crystal  symmetry  functional  remark  result  measured
AgZrVO5  C2/c  DFT (r2SCAN)  has imaginary modes  ε_∞ 4.55; refractive index n 2.13; n_max − n_min 0.109; sub-bandgap reflectance 0.131; electronic polarizability volume 14.9 Å³ per formula unit; highest polar longitudinal optical phonon frequency 918 cm⁻¹  -
tetragonal double perovskite strontium iron niobate  -  hybrid DFT (HSE06)  -  ε_∞ 4.76; refractive index n 2.18; n_max − n_min 0.007; sub-bandgap reflectance 0.138; electronic polarizability volume 16.6 Å³ per formula unit  -
MnCrSb2O8  Cmmm  r2SCAN+U and HSE06  -  ε_∞ 4.42; ε_0 − ε_∞ 6.22; refractive index n 2.10; n_max − n_min 0.257; sub-bandgap reflectance 0.126; electronic polarizability volume 16.8 Å³ per formula unit  -
triclinic K2CaV2O7  P-1  DFT (r2SCAN)  -  ε_∞ 3.01; ε_0 − ε_∞ 4.66; refractive index n 1.74; n_max − n_min 0.026; sub-bandgap reflectance 0.072; electronic polarizability volume 18.5 Å³ per formula unit  -
Aurivillius-phase strontium bismuth tantalum oxide  Cmc21  hybrid DFT (HSE06)  -  ε_∞ 4.87; refractive index n 2.21; n_max − n_min 0.035; sub-bandgap reflectance 0.142; electronic polarizability volume 26.1 Å³ per formula unit  electronic permittivity 5.3; SrBi2Ta2O9 (Cmc21): refractive index 2.25 (film, at 1064 nm)
SrBiO3  P21/c  DFT (r2SCAN)  -  ε_∞ 7.00; ε_0 − ε_∞ 23.5; refractive index n 2.65; n_max − n_min 0.076; sub-bandgap reflectance 0.204; electronic polarizability volume 12.3 Å³ per formula unit  -
rhombohedral InSiTe  R-3m  r2SCAN and r2SCAN+rVV10  -  ε_∞ 9.52; ε_0 − ε_∞ 1.63; refractive index n 3.08; n_max − n_min 0.216; sub-bandgap reflectance 0.261; electronic polarizability volume 15.8 Å³ per formula unit  -
orthorhombic barium nickel tetrafluoride  Cmc21  r2SCAN+U and HSE06  -  ε_∞ 2.39; ε_0 − ε_∞ 7.55; refractive index n 1.55; n_max − n_min 0.040; sub-bandgap reflectance 0.046; electronic polarizability volume 6.61 Å³ per formula unit  -
ScCrV2O6  P1  hybrid DFT (HSE06)  -  ε_∞ 5.04; refractive index n 2.25; n_max − n_min 0.068; sub-bandgap reflectance 0.147; electronic polarizability volume 14.3 Å³ per formula unit  -
monoclinic CsC4O3SF9  P21  r2SCAN and r2SCAN+rVV10  -  ε_∞ 2.05; ε_0 − ε_∞ 0.99; refractive index n 1.43; n_max − n_min 0.013; sub-bandgap reflectance 0.032; electronic polarizability volume 15.7 Å³ per formula unit  -
Sc2(CN2)3  C2/m  hybrid DFT (HSE06)  -  ε_∞ 4.82; refractive index n 2.19; n_max − n_min 0.808; sub-bandgap reflectance 0.140; electronic polarizability volume 16.1 Å³ per formula unit  -
YScO2Se  P21/m  hybrid DFT (HSE06)  -  ε_∞ 5.03; refractive index n 2.24; n_max − n_min 0.155; sub-bandgap reflectance 0.147; electronic polarizability volume 11.8 Å³ per formula unit  -
monoclinic Sb3O2F5  P2/c  hybrid DFT (HSE06)  -  ε_∞ 3.12; refractive index n 1.77; n_max − n_min 0.073; sub-bandgap reflectance 0.077; electronic polarizability volume 16.1 Å³ per formula unit  -
monoclinic Cu2ScO4  C2/c  r2SCAN and HSE06  -  ε_∞ 6.40; ε_0 − ε_∞ 8.01; refractive index n 2.53; n_max − n_min 0.528; sub-bandgap reflectance 0.188; electronic polarizability volume 10.6 Å³ per formula unit  -
tetragonal MgAs2O4  P42/mbc  DFT (r2SCAN)  -  ε_∞ 3.60; ε_0 − ε_∞ 4.43; refractive index n 1.90; n_max − n_min 0.184; sub-bandgap reflectance 0.096; electronic polarizability volume 10.9 Å³ per formula unit  -
beta-dipotassium chromate  -  DFT (r2SCAN)  -  ε_∞ 2.70  -
triclinic Cu2Ti3Nb2O12  P-1  hybrid DFT (HSE06)  -  ε_∞ 4.94; lowest optical phonon frequency ω_opt(Γ) 49 cm⁻¹; highest phonon frequency at Γ with the non-analytical term correction 958 cm⁻¹  -
tetragonal potassium trifluorocuprate(II)  P4/mbm  hybrid DFT (HSE06)  -  ε_∞ 2.34; refractive index n 1.53; n_max − n_min 0.023; sub-bandgap reflectance 0.044; electronic polarizability volume 4.89 Å³ per formula unit  -
monoclinic calcium metavanadate  C2/m  DFT (r2SCAN)  -  ε_∞ 4.67; ε_0 − ε_∞ 13.9; refractive index n 2.16; n_max − n_min 0.365; sub-bandgap reflectance 0.135; electronic polarizability volume 14.6 Å³ per formula unit  -
oldhamite (calcium monosulfide)  -  DFT (r2SCAN)  -  ε_∞ 4.56  -
orthorhombic Ca3CrN3  Cmcm  hybrid DFT (HSE06)  -  ε_∞ 6.52; refractive index n 2.55; n_max − n_min 0.320; sub-bandgap reflectance 0.191; electronic polarizability volume 16.7 Å³ per formula unit  -
triclinic Ca2Zr7O16  P-1  DFT (r2SCAN)  -  ε_∞ 4.48; lowest optical phonon frequency ω_opt(Γ) -28 cm⁻¹; highest phonon frequency at Γ with the non-analytical term correction 817 cm⁻¹  -
trigonal cadmium dihydroxide  P-3m1  hybrid DFT (HSE06)  -  ε_∞ 3.06; refractive index n 1.75; n_max − n_min 0.124; sub-bandgap reflectance 0.074; electronic polarizability volume 4.71 Å³ per formula unit  refractive index 1.802 (at 589 nm, in the basal plane)
Sr2Al2GeO7  P21  DFT (r2SCAN)  -  ε_∞ 2.89; ε_0 − ε_∞ 5.09; refractive index n 1.70; n_max − n_min 0.003; sub-bandgap reflectance 0.067; electronic polarizability volume 15.5 Å³ per formula unit  -
cubic tantalum dioxide bromide  Im-3  DFT (r2SCAN)  -  ε_∞ 3.99; lowest optical phonon frequency ω_opt(Γ) 38 cm⁻¹; highest phonon frequency at Γ with the non-analytical term correction 953 cm⁻¹; average frequency of the IR-active modes 145 cm⁻¹  -
orthorhombic RbF·H2O  Pnma  hybrid DFT (HSE06)  -  ε_∞ 1.97; refractive index n 1.40; n_max − n_min 0.029; sub-bandgap reflectance 0.028; electronic polarizability volume 4.03 Å³ per formula unit  -
wolframite-type scandium orthotantalate  -  hybrid DFT (HSE06)  -  ε_∞ 4.32; lowest optical phonon frequency ω_opt(Γ) 118 cm⁻¹; highest phonon frequency at Γ with the non-analytical term correction 846 cm⁻¹  -
monoclinic Sn3W2O9  C2  r2SCANh  -  ε_∞ 5.36; lowest optical phonon frequency ω_opt(Γ) -83 cm⁻¹; highest phonon frequency at Γ with the non-analytical term correction 979 cm⁻¹  -